First-principles data

Compound  Symmetry  Method  Distance to the convex hull [meV atom⁻¹]  E_coh per atom [eV per atom]  Total DOS at the Fermi energy [per eV per atom]  Unrenormalized Sommerfeld coefficient γ0 [mJ/(mol K²)]  D_calc [g/cc]
VCoGa  P-62m, no. 189  r2SCAN  94  4.30  0.40  2.82  8.08
Mg9Ag11In4  Cmmm, no. 65  r2SCAN  37  2.50  0.24  13.7  6.77